Calculated properties

monoclinic Cs$_{2}$TaI$_{4}$Br$_{2}$ in C2/m, #12 by r²SCAN+rVV10 => band centre from the valence band top (filled shells, Br 4p) -3.69 eV
orthorhombic Cs$_{2}$Ag$_{2}$ZrS$_{4}$ in C222, #21 by r²SCAN+rVV10 => band centre from the valence band top (filled shells, S 3p) -2.13 eV